First-principles data

- orthorhombic Pr2Cu2O5 (space group Pbam, orthorhombic): r²SCAN shifted to the HSE06 gap refractive index for 589 nm light polarised parallel to the a-axis 2.48, refractive index at 589 nm for light polarized along b 2.37, index of refraction for c-polarized light (589 nm) 2.77
- monoclinic Np2ZrS6 (space group C2/m, monoclinic): r²SCAN+rVV10 shifted to the HSE06 gap refractive index (589 nm, 32° from c) 3.25, index of refraction at 589 nm along a principal axis tilted 33° from a 3.66, refractive index at 589 nm for light polarized along b 4.03
- triclinic C16H14N4O2S (space group P-1, triclinic): r²SCAN+rVV10 shifted to the HSE06 gap index of refraction at 589 nm along a principal axis tilted 11° from a 1.59, refractive index at 589 nm nearly normal to the ac plane 1.97, refractive index (589 nm, 7° from c) 2.14
- apatite-type Eu5(PO4)3Cl: r²SCAN shifted to the HSE06 gap refractive index at 589 nm (E ⊥ c) 1.85, index of refraction for c-polarized light (589 nm) 1.86
- monoclinic AgPdF4 (space group C2/c, monoclinic): r²SCAN shifted to the HSE06 gap refractive index at 589 nm for light polarized at 12° to b 2.53, index of refraction at 589 nm along a principal axis tilted 33° from a 2.89, refractive index (589 nm, 9° from c) 3.18
- Rb2CeNpN4 (space group P2/m): r²SCAN shifted to the HSE06 gap 589 nm index of refraction with vibration direction nearly normal to (001) 2.32, refractive index at 589 nm for light polarized along b 2.88, index of refraction at 589 nm along a principal axis tilted 6° from a 3.04
- monoclinic CuMgO2 (space group P21/m, monoclinic): r²SCAN shifted to the HSE06 gap index of refraction at 589 nm along a principal axis tilted 37° from a 1.83, refractive index (589 nm, 30° from c) 2.28, refractive index at 589 nm for light polarized along b 2.33
- Ba2Cu3VS6 (space group C2/c): r²SCAN shifted to the HSE06 gap RI (589 nm, ⊥ bc plane) 2.99, index of refraction for c-polarized light (589 nm) 3.27, refractive index at 589 nm for light polarized along b 3.35
- orthorhombic technetium heptoxide (space group Pbca, orthorhombic): r²SCAN+rVV10 shifted to the HSE06 gap refractive index for 589 nm light polarised parallel to the a-axis 2.28, refractive index at 589 nm for light polarized along b 2.26, index of refraction for c-polarized light (589 nm) 2.38
- monoclinic Ba2Pt3O8 (space group C2/m, monoclinic): r²SCAN shifted to the HSE06 gap refractive index nearly perpendicular to (100) at a wavelength of 589 nm 2.18, refractive index at 589 nm for light polarized along b 2.41, refractive index (589 nm, 5° from c) 2.42
- CaMn2P2 (space group I4/mmm): r²SCAN shifted to the HSE06 gap refractive index at 589 nm (E ⊥ c) 3.86, index of refraction for c-polarized light (589 nm) 4.02
- triclinic C7H3O2N2Cl (space group P-1, triclinic): r²SCAN+rVV10 shifted to the HSE06 gap refractive index (589 nm, 35° from c) 1.57, refractive index at 589 nm for light polarized at 9° to b 1.88, index of refraction at 589 nm along a principal axis tilted 40° from a 2.19
- tetragonal Tl2ZrF6 (space group P42/mnm, tetragonal): r²SCAN shifted to the HSE06 gap refractive index at 589 nm (E ⊥ c) 1.64, index of refraction for c-polarized light (589 nm) 1.67
- orthorhombic Sr3GeSe4 (space group Pmn21, orthorhombic): r²SCAN+rVV10 shifted to the HSE06 gap refractive index for 589 nm light polarised parallel to the a-axis 2.70, refractive index at 589 nm for light polarized along b 2.67, index of refraction for c-polarized light (589 nm) 2.67
- rhombohedral Mg4ZnSe5 (space group R3m, rhombohedral): r²SCAN+rVV10 shifted to the HSE06 gap refractive index at 589 nm (E ⊥ c) 2.26, index of refraction for c-polarized light (589 nm) 2.23
- orthorhombic La4N2Te3 (space group Pnma, orthorhombic): r²SCAN+rVV10 shifted to the HSE06 gap refractive index for 589 nm light polarised parallel to the a-axis 3.14, refractive index at 589 nm for light polarized along b 3.33, index of refraction for c-polarized light (589 nm) 3.15
- triclinic C14H20CoN10O8 (space group P-1, triclinic): r²SCAN+rVV10 shifted to the HSE06 gap index of refraction at 589 nm along a principal axis tilted 25° from a 1.50, refractive index at 589 nm for light polarized at 12° to b 1.72, refractive index (589 nm, 21° from c) 1.82
- RbNa2TlI4 (space group P2/m): r²SCAN shifted to the HSE06 gap+SOC index of refraction at 589 nm along a principal axis tilted 4° from a 2.04, refractive index at 589 nm for light polarized along b 2.04, 589 nm index of refraction with vibration direction nearly normal to (001) 2.11
- rhombohedral RbCo2SbBr8 (space group R-3, rhombohedral): r²SCAN+U+rVV10 shifted to the HSE06 gap refractive index at 589 nm (E ⊥ c) 2.17, index of refraction for c-polarized light (589 nm) 2.20
- CuGaI3Cl (space group P1): r²SCAN+rVV10 shifted to the HSE06 gap refractive index (589 nm, 27° from c) 2.11, refractive index at 589 nm for light polarized at 38° to b 2.21, index of refraction at 589 nm along a principal axis tilted 62° from a 2.24
- monoclinic RbAgPu2Cl8 (space group P2/m, monoclinic): r²SCAN+rVV10 shifted to the HSE06 gap index of refraction at 589 nm along a principal axis tilted 41° from a 1.69, refractive index at 589 nm for light polarized along b 1.77, refractive index (589 nm, 47° from c) 1.80
- monoclinic ZnBrF (space group P21/c, monoclinic): r²SCAN+rVV10 shifted to the HSE06 gap refractive index at 589 nm for light polarized along b 1.61, refractive index nearly perpendicular to (100) at a wavelength of 589 nm 1.67, refractive index (589 nm, 3° from c) 1.77
- trigonal ZnGeTeO6 (space group P-31c, trigonal): r²SCAN shifted to the HSE06 gap refractive index at 589 nm (E ⊥ c) 1.98, index of refraction for c-polarized light (589 nm) 1.90
- trigonal Sr3Ga3Ge2SbO14 (space group P321, trigonal): r²SCAN shifted to the HSE06 gap refractive index at 589 nm (E ⊥ c) 1.77, index of refraction for c-polarized light (589 nm) 1.81